Q: What does DFT (r2SCAN) give for Sr2Mg12Al7 (P-3)?
A: The mean Bader charge (Sr) is 1.17 e, the mean Bader charge (Mg) is 1.35 e and the mean Bader charge (Al) is -2.65 e.

Q: What does DFT (r2SCAN) give for Zr3Fe8Ga (R3m)?
A: The mean Bader charge (Zr) is 1.38 e, the mean Bader charge (Fe) is -0.49 e and the mean Bader charge (Ga) is -0.18 e.